DFT results

PbFCl-type strontium fluoroiodide
functional: r²SCAN shifted to the HSE06 gap + spin-orbit coupling
onset of direct absorption at 1 per μm: 5.40 eV
theoretical onset above band gap: 0.20 eV
onset of direct absorption at 10 per μm: 5.84 eV
direct absorption at 589 nm: 0.00 per μm
efficiency of an ideal solar cell 0.5 μm thick by direct absorption: 0.0 %

CsTl₂F₃ [#26]
functional: r²SCAN+rVV10 shifted to the HSE06 gap
onset of direct absorption at 1 per μm: 4.03 eV
theoretical onset above band gap: 0.80 eV
onset of direct absorption at 10 per μm: 4.19 eV
direct absorption at 589 nm: 0.00 per μm
efficiency of an ideal solar cell 0.5 μm thick by direct absorption: 0.1 %